## Pd₂RhNiMg₄Sb₄ (I222)
GGA-PBEsol results
unit-cell volume: 464.7 Å³
number of formula units Z: 2

## Y₃Sb₅O₁₂ (I4̄3m)
HSE results
volume of the conventional unit cell: 1253 Å³
number of formula units Z: 4